First-principles data

MgZn3Te4 [I-42m]; PBEsol, with HSE06's band energies; weighted electron mobility, the mobility times the density-of-states mass to the power 3/2 44 cm²/(V s); electron mobility along c, where the crystal is tetragonal, trigonal or hexagonal 830 cm²/(V s)